## amorphous 64.9SnO2-28.7SiO2-6.4In2O3 (mol%)
r²SCAN+rVV10 results
remark: a learned potential made the glass
volumetric mass density: 5.481 g/cm^3
modulus of elasticity in tension: 104.838 GPa
average cation coordination number: 5.289
mean bond length: 1.989 angstrom
per-atom formation energy: -2.042 eV atom⁻¹

## Tb2Co2Al in Immm, no. 71
r2SCAN results
ρ_calc: 8.19 g/cm^3
energy relative to competing phases: 12 meV/atom
electronic DOS g(EF): 0.70 per eV per atom

## Zn4BeO5 in I-4, no. 82
r2SCAN results
ρ_calc: 5.50 g/cm^3
energy relative to competing phases: 33 meV/atom
cohesive energy per atom: 4.26 eV atom⁻¹

## ScRu2 in P63/mmc, no. 194
r2SCAN results
ρ_calc: 8.48 g/cm^3
energy relative to competing phases: -32 meV/atom
cohesive energy per atom: 5.94 eV atom⁻¹
electronic DOS g(EF): 1.01 per eV per atom

## ZrV2O5 in Cmcm, no. 63
r²SCAN+U results
ρ_calc: 4.58 g/cm^3
energy relative to competing phases: 47 meV/atom

## Cu2GeSe2S in Imm2, no. 44
r2SCAN results
ρ_calc: 5.27 g/cm^3
energy relative to competing phases: 33 meV/atom
cohesive energy per atom: 3.59 eV atom⁻¹
electronic DOS g(EF): 0.15 per eV per atom

## CaPt3P2F2 in C2/m, no. 12, ISPIN = 1
r2SCAN results
ρ_calc: 9.81 g/cm^3
cohesive energy per atom: 5.31 eV atom⁻¹
electronic DOS g(EF): 0.22 per eV per atom

## ScAsSe3 in P21/m, no. 11
r2SCAN results
ρ_calc: 4.764 g/cm^3
mean nearest-neighbour (NN) spacing: 2.640 angstrom
a: 6.801 angstrom
unit-cell edge length b: 3.828 angstrom
unit-cell parameter c: 9.808 angstrom
β (conventional cell): 103.1 deg

## Cu11CoIn4S16 in P-4m2
r²SCAN+rVV10 results
ρ_calc: 4.74 g/cm^3
energy relative to competing phases: 18 meV/atom
cohesive energy per atom: 3.92 eV atom⁻¹
electronic DOS g(EF): 0.63 per eV per atom

## Cu3Se4 in Amm2, no. 38
r2SCAN results
ρ_calc: 5.83 g/cm^3
energy relative to competing phases: 78 meV/atom
cohesive energy per atom: 3.21 eV atom⁻¹
electronic DOS g(EF): 0.26 per eV per atom

## Ti6N in P-31c
r2SCAN results
ρ_calc: 4.65 g/cm^3
energy relative to competing phases: 11 meV/atom
cohesive energy per atom: 5.31 eV atom⁻¹
electronic DOS g(EF): 0.74 per eV per atom

## CuWF8 in Pnma
r²SCAN+rVV10 results
ρ_calc: 5.06 g/cm^3
energy relative to competing phases: 60 meV/atom
cohesive energy per atom: 4.49 eV atom⁻¹

## DyFe5Al7 in Imm2, no. 44
r2SCAN results
ρ_calc: 5.57 g/cm^3
energy relative to competing phases: -4 meV/atom
electronic DOS g(EF): 0.38 per eV per atom

## YZr4Ru5 in R-3m, no. 166
r2SCAN results
ρ_calc: 8.97 g/cm^3
energy relative to competing phases: 13 meV/atom
cohesive energy per atom: 6.49 eV atom⁻¹
electronic DOS g(EF): 0.26 per eV per atom

## NaLaPb2 in P4/mmm, no. 123
r2SCAN results
ρ_calc: 8.06 g/cm^3
energy relative to competing phases: -12 meV/atom
cohesive energy per atom: 3.22 eV atom⁻¹
electronic DOS g(EF): 0.39 per eV per atom

## Hg2Zn3O5 in Pc
r²SCAN+rVV10 results
ρ_calc: 8.44 g/cm^3
cohesive energy per atom: 3.24 eV atom⁻¹

## Ba8La15LuO32 in R-3m, no. 166
HSE06 results
ρ_calc: 5.68 g/cm^3
energy relative to competing phases: 4 meV/atom

## SrBiNbO5 in P21/c, no. 14
r2SCAN results
ρ_calc: 6.85 g/cm^3
energy relative to competing phases: 9 meV/atom

## Sc4As3S in Cmmm, no. 65
r2SCAN results
ρ_calc: 4.57 g/cm^3
energy relative to competing phases: 3 meV/atom
cohesive energy per atom: 5.21 eV atom⁻¹
electronic DOS g(EF): 0.23 per eV per atom

## a-Ag25Te66Se9
r²SCAN+rVV10 results
remark: a learned potential made the glass
density d: 6.64 g/cm^3

## LiAuCl2 in I-42d, no. 122
r2SCAN results
ρ_calc: 4.954 g/cm^3
mean nearest-neighbour (NN) spacing: 2.413 angstrom
a: 5.741 angstrom
unit-cell parameter c: 11.18 angstrom
⟨dNN⟩ (Au site, 4-fold coordination): 2.583 angstrom

## In4GeTe3Se in Pa-3, no. 205
r²SCAN+rVV10 results
ρ_calc: 6.04 g/cm^3
energy relative to competing phases: 24 meV/atom
cohesive energy per atom: 3.18 eV atom⁻¹

## Mn6Co6Ga3Ge in R3m, no. 160
r2SCAN results
ρ_calc: 8.30 g/cm^3
energy relative to competing phases: 28 meV/atom
cohesive energy per atom: 4.00 eV atom⁻¹
electronic DOS g(EF): 0.34 per eV per atom

## Zr5As4 in P63/mcm
r2SCAN results
ρ_calc: 7.39 g/cm^3
energy relative to competing phases: 142 meV/atom
cohesive energy per atom: 5.55 eV atom⁻¹
electronic DOS g(EF): 0.60 per eV per atom